DFT results

Formula, Symmetry, Method, O 2p electron count per atom (filled states), VBM-referenced center of mass of the occupied O 2p partial DOS [eV]
BaNi3(CO3)4, R32, r2SCAN+U, 4.9, -3.71